DFT results

Q: What does DFT-r2SCAN give for Ti4Rh5Cu (P4/mmm) (remark: elastically unstable)?
A: The volumetric mass density is 8.92 g/cm^3.

Q: What does DFT-r2SCAN give for HgP2 (P43212)?
A: The energy separation between the two highest valence bands is 0.00 eV.

Q: What does HISS give for lanthanum orthoantimonate(001) surface (C2/c) (6.1 Å thick)?
A: The computed E_gap is 4.6 eV.

Q: What does r2SCAN+SOC give for Rb2Th2S5 (Cmce)?
A: The r2SCAN gap with SOC is 1.45 eV.

Q: What does DFT-r2SCAN give for ordered Mg0.5Zn0.5In7 (P4/mmm)?
A: The Zn 3d partial density of states at the Fermi level per eV per Zn atom is 0.006, the In 5s partial density of states at the Fermi level per eV per In atom is 0.12 and the In 5p partial density of states at the Fermi level per eV per In atom is 0.26.

Task: estimate the r2SCAN+rVV10 result for C12H18N2Zn (P-1).
Answer: shortest H–C bond length 1.08 angstrom, shortest N–C bond length 1.30 angstrom, NN C–C separation 1.39 angstrom and shortest Zn–C bond length 1.98 angstrom

Q: What does r2SCAN+rVV10 with HSE06 band edges give for I-42d CdSnAs2(110) with an I-42d CuInTe2(110) overlayer (remark: not checked against measurements)?
A: The Ev(CuInTe2) - Ev(CdSnAs2) is 0.06 eV and the Ec(CuInTe2) - Ec(CdSnAs2) is 0.70 eV.

Task: estimate the DFT-r2SCAN result for Mo3B2 (P4/mbm).
Answer: ρ(300 K) 21 μΩ·cm

Q: What does the study of a defect (r2SCAN, along one configuration coordinate) give for a Ru_V center in t-lanthanum vanadate?
A: The defect luminescence FWHM at 300 K is 0.76 eV and the total Huang-Rhys (HR) factor of the defect centre is 17.8.

Q: What does DFT-r2SCAN give for CaPdGa2Al (Imm2)?
A: The wavelength of the reflectance dip is 440 nm and the reflectance at the local minimum of the reflection spectrum is 48 %.

Q: What does DFT-r2SCAN give for the (011) surface of Y3Cu4Sn4 (Immm) (ending in YCu over Sn)?
A: The outward relaxation of surface Cu atoms relative to the slab center is -0.75 angstrom and the outward relaxation of surface Y atoms relative to the slab center is -0.25 angstrom.

Task: estimate the DFT-r2SCAN result for Ag2Ni3In (R-3m).
Answer: mean atomic volume 15 Å3/atom

Task: estimate the DFT-HSE06 result for AuCuSn2 (P3m1).
Answer: density of states N(E) averaged over approximately EF ± 0.4 eV 0.297 states/eV per atom

Q: What does DFT-r2SCAN give for BaIn6 (P4/nbm)?
A: The density of states at the Fermi level is 0.27 per eV per atom.

Task: estimate the r2SCAN shifted to the HSE06 gap result for Ba2PrPaO6 (P21/c) (remark: 4f levels left out).
Answer: direct absorption edge (α = 1 μm⁻¹) 6.04 eV, computed optical absorption onset relative to Eg 0.67 eV, direct absorption edge (α = 10 μm⁻¹) 6.29 eV, coefficient of direct absorption for 589 nm light 0.00 per μm and limiting efficiency of a 0.5-micrometre-thick solar cell based on the direct absorption spectrum 0.0 %

Q: What does DFT-HSE06 give for the Sn_Ge–H_i complex in diamond-cubic germanium?
A: The net spin magnetic moment ms at defect charge +1 is 0 μB and the net spin magnetic moment ms at defect charge -1 is 0 μB.

Task: estimate the DFT-HSE06 result for LiCe2TiO6 (P21/c).
Answer: size of the largest magnetic moment inside any cerium atomic sphere 0.61 μB

Q: What does DFT-r2SCAN give for Mn3Pd12Au (P4/mmm)?
A: The mean Mn Bader volume is 10.8 Å³, the mean Pd Bader volume is 15.9 Å³ and the mean Au Bader volume is 17.2 Å³.

Q: What does r2SCAN+rVV10 give for C8H8CuN2O6 (P21/c)?
A: The conduction-band density-of-states effective mass is 13 m_0, the effective conduction band density of states (300 K) is 1.2e+21 cm^-3, the energy distance to the next-lowest conduction band with the same spin orientation is 0.00 eV, the separation between the spin-up and spin-down conduction band minima is 2.63 eV, the density of states effective mass of holes is 16 m_0 and the NV (300 K) is 1.5e+21 cm^-3.

Task: estimate the HSE06+SOC result for holes in the valence band of Ba3GeS5 (Pnma).
Answer: maximum S²σ/τ at 300 K 8.3 ×10¹⁰ W/(m K² s), maximum S²σ/τ at 600 K 12 ×10¹⁰ W/(m K² s) and maximum S²σ/τ at 900 K 13 ×10¹⁰ W/(m K² s)

Q: What does DFT-r2SCAN give for Cu2AuZn5 (Fmmm)?
A: The energy width ΔE of the hyperbolic window is 0.00 eV and the absorptive part ε2 of the interband dielectric function averaged from 800 to 2500 nm is 23.

Q: What does DFT-PBEsol give for cesium hexafluoroosmate(V) (R-3m) ([1-100], [11-20] shear strain component = +3.6%) (remark: without LO-TO splitting)?
A: The highest Γ-point phonon frequency is 664 cm-1.

Q: What does DFT-r2SCAN give for the (111) surface of Sr2GdOsO6 (C2/m) (remark: with the H2O split)?
A: The H2O adsorption energy at a metal or metalloid cation site is -2.11 eV and the E_ads(CO) − E_ads(H2O) on a metal or metalloid ion is 0.55 eV.

Q: What does HSE12s give for the (110) surface of Rb2KOCl (Cmcm) (7.9 Å film)?
A: The computed E_gap is 1.7 eV.

Q: What does DFT-r2SCAN give for Cs2AlP3O10 (P21/c)?
A: The mean Cs Bader volume is 37.5 Å³, the mean Al Bader volume is 3.2 Å³, the mean P Bader volume is 2.8 Å³ and the mean O Bader volume is 16.5 Å³.

Q: What does DFT-r2SCAN give for Ag3Zn2Al (P4/mmm)?
A: The energy width ΔE of the hyperbolic window is 0.00 eV and the absorptive part ε2 of the interband dielectric function averaged from 800 to 2500 nm is 13.

Task: estimate the DFT-r2SCAN result for Ti4InC (Cmcm).
Answer: mean atomic volume 16 Å3/atom

Q: What does r2SCAN+rVV10 give for C30H24Cl2CuN4O2 (P-1)?
A: The hole mass 8° off [101] is 4.5 m_0 and the hole mass 3° off [10−1] is 8.5 m_0.

Task: estimate the DFT-r2SCAN result for Mg7Zn2Ga2 (C2/m).
Answer: unscreened Drude plasma energy 5.99 eV, lowest principal unscreened plasma frequency 5.47 eV, lowest plasmon energy ħω_pl 12.13 eV, plasmonic quality factor −ε1/ε2 at 633 nm 1.4, percentage of solar radiation absorbed by an opaque slab 17 % and visible light transmittance of a 10 nm film 15 %

Task: estimate the SevenNet-0 (machine-learned potential) result for NbWCN (P3m1) (P = 6 GPa).
Answer: mean atomic volume 11 Å3/atom

Task: estimate the r2SCAN+U+rVV10 shifted to the HSE06 gap result for Rb2FeI4 (P21).
Answer: direct absorption edge (α = 1 μm⁻¹) 3.37 eV, computed optical absorption onset relative to Eg 0.07 eV, direct absorption edge (α = 10 μm⁻¹) 4.03 eV, coefficient of direct absorption for 589 nm light 0.00 per μm and limiting efficiency of a 0.5-micrometre-thick solar cell based on the direct absorption spectrum 1.6 %

Task: estimate the DFT-r2SCAN result for Ca2HfTaN4 (P2/m).
Answer: unscreened Drude plasma energy 4.41 eV, lowest principal unscreened plasma frequency 4.06 eV, lowest plasmon energy ħω_pl 1.70 eV, width Δ(ħω) of the transparency band above the plasmon 0.98 eV, percentage of solar radiation absorbed by an opaque slab 58 % and visible light transmittance of a 10 nm film 88 %